First-principles data

crystal  symmetry  system  theory  result
AlB2-type NbB2  P6/mmm  -  r2SCAN  resistivity times mean free path, ρλ (in the basal plane) 6.125 10⁻¹⁶ Ω m²; resistivity times mean free path, ρλ (along c) 5.877 10⁻¹⁶ Ω m²
hcp Ag  -  -  PBEsol  resistivity times mean free path, ρλ (in the basal plane) 7.936 10⁻¹⁶ Ω m²; resistivity times mean free path, ρλ (along c) 8.750 10⁻¹⁶ Ω m²
Pt2Si  I4/mmm  at 8 GPa  PBEsol  resistivity times mean free path, ρλ (in the basal plane) 17.08 10⁻¹⁶ Ω m²; resistivity times mean free path, ρλ (along c) 6.062 10⁻¹⁶ Ω m²
alpha-Sc  -  at 1.5 GPa  r2SCAN  resistivity times mean free path, ρλ (in the basal plane) 14.62 10⁻¹⁶ Ω m²; resistivity times mean free path, ρλ (along c) 5.047 10⁻¹⁶ Ω m²
Ca2N  R-3m  -  revPBE  resistivity times mean free path, ρλ (in the basal plane) 22.49 10⁻¹⁶ Ω m²; resistivity times mean free path, ρλ (along c) 304.8 10⁻¹⁶ Ω m²
NbTa2  P-3m1  on the lattice of NbMo2  PBEsol  resistivity times mean free path, ρλ (in the basal plane) 4.630 10⁻¹⁶ Ω m²; resistivity times mean free path, ρλ (along c) 4.928 10⁻¹⁶ Ω m²
CsN2  I4/mmm  on the lattice of CsO2  r2SCAN  resistivity times mean free path, ρλ (in the basal plane) 21.84 10⁻¹⁶ Ω m²; resistivity times mean free path, ρλ (along c) 12.20 10⁻¹⁶ Ω m²
PtCuAl3  P3m1  -  r2SCAN  resistivity times mean free path, ρλ (in the basal plane) 15.45 10⁻¹⁶ Ω m²; resistivity times mean free path, ρλ (along c) 20.42 10⁻¹⁶ Ω m²; Poisson's ratio (Hill average) 0.256; longitudinal speed of sound in a polycrystal 5.779 km/s; transverse speed of sound in a polycrystal 3.311 km/s; elastic Debye temperature 440.2 K